Simulation summary

According to r2SCAN meta-GGA, CoNiAs (P-62m) has a cell volume V of 106.8 Å³, a number of formula units Z of 3 and a volume per atom of 11.87 Å³.
According to SG4, BaRuGa6 (P4/mmm) has a cell volume V (8 atoms) of 156.2 Å³.
According to r2SCAN meta-GGA, Sr3Zr2O7 (I4/mmm) has a cell volume V of 358.8 Å³ and a number of atoms in the cell of 24.
At the r²SCAN+rVV10 level, BaMg2Cu3 (P4/mmm) shows a cell volume V of 114.3 Å³ and a number of atoms in the cell of 6.
According to MACE-MPA-0 (machine-learned potential), TaRuIrCo (Pmmm) has a cell volume V of 56.46 Å³ and a number of formula units Z of 1.
At the r²SCAN+rVV10 level, Ce4Si3 (I-43d) shows a cell volume V (28 atoms) of 741.4 Å³.
At the BEEF-vdW level, Cu2MnZrS4 (Fmm2) shows a cell volume V of 671.7 Å³ and a number of formula units Z of 4.
At the HISS level, Zr2Ga (I4/mcm) shows a cell volume V (12 atoms) of 244.4 Å³ and a volume per atom of 20.37 Å³.